- K$_2$MnS$_2$ in Ibam: DFT-LDA (remark: other calculations of this phase find no net moment) total magnetic moment per formula unit 5.0 μB
- Ta$_4$W$_5$Sn in R$\bar{3}$m: r2SCAN meta-GGA net moment 0.00 μB/formula unit
- W$_3$P$_2$Se$_6$F$_6$ in P321: r²SCAN+rVV10 total magnetic moment 0.00 μB per formula unit
- LaI3 in P63/m: r2SCAN meta-GGA net moment 0.00 μB/formula unit
- Ca$_2$Hf$_5$O$_{12}$ in P1: DFT (PBE) magnetic moment per formula unit 0.00 μB
- RbNa3SiO4 in C2/c: r2SCAN meta-GGA net magnetic moment 0.00 μB/formula unit
- SrCoF$_5$ in P2$_1$/c: r²SCAN+U net moment per formula unit 0.00 μB
- VTa$_2$Se$_4$ in C2/m: BEEF-vdW (remark: other calculations of this phase find no net moment) magnetic moment 2.25 μB/formula unit
- Mn$_2$GaAl in I4/mmm: r2SCAN meta-GGA magnetic moment 0.00 μB per formula unit
- La$_2$NiGaO$_6$ in P2$_1$/c: r²SCAN+U total magnetic moment per formula unit 1.0 μB
- SmPtGa$_3$ in I$\bar{4}$m2: DFT (PBE) (remark: other calculations of this phase find no net moment) net magnetisation per formula unit 5.82 μ_B
- CaCrF$_6$ in R$\bar{3}$m: DFT-LDA (remark: another spin order may be lower) magnetic moment 2.0 μB per formula unit
- Pt$_3$Au in Pm$\bar{3}$m: r2SCAN meta-GGA magnetic moment 0.00 μB per formula unit
- BaCrO$_2$F in Cmcm: r²SCAN+rVV10 magnetic moment 0.00 μB/formula unit
- LiMgAl$_7$P$_8$ in F$\bar{4}$3m: r²SCANh magnetic moment 0.00 μB/formula unit
- GdOBr in P4/nmm: r²SCAN+rVV10 magnetic moment 0.00 μB per formula unit
- Sc$_2$RuTl in P4/mmm: r²SCAN+rVV10 net magnetisation per formula unit 0.00 μ_B
- ScMnB$_3$C in Pbam: r2SCAN meta-GGA magnetic moment 0.00 μB per formula unit
- NaCl-type NdS: DFT (PBE) (remark: other calculations of this phase find no net moment) net magnetic moment 3.65 μB/formula unit
- BaNb2Co2As4 in Imma: r2SCAN meta-GGA (remark: the magnetic order is undecided) total magnetic moment 2.37 μB per formula unit
- 2H-VS$_2$: r2SCAN meta-GGA total magnetic moment 0.00 μB/formula unit
- ScV2O6 in Cm: r²SCAN+U total magnetic moment 0.00 μB/formula unit
- Tl$_2$SnBr$_6$ in Fm$\bar{3}$m: HSEsol magnetic moment 0.00 μB/formula unit
- ScZrTe$_3$ in Imm2: r2SCAN meta-GGA total magnetic moment per formula unit 0.00 μB